Compound, Symmetry, Method, Result
MgSiF6, Fm-3m, r2SCAN, "electronic permittivity 1.81; lowest optical vibration at Γ -57 cm⁻¹; highest vibration at Γ, with the longitudinal shift 867 cm⁻¹"
AlCl3F6, R-3, HSE06, "electronic permittivity 2.00; lowest optical vibration at Γ 93 cm⁻¹; highest vibration at Γ, with the longitudinal shift 617 cm⁻¹"
Na4Al3Ti3O12Cl, P-43n, r2SCAN, "electronic permittivity 2.54; lowest optical vibration at Γ 75 cm⁻¹; highest vibration at Γ, with the longitudinal shift 930 cm⁻¹; mean frequency of the polar vibrations 184 cm⁻¹"
NbO2(ClO2), P21, r2SCAN, electronic permittivity 4.54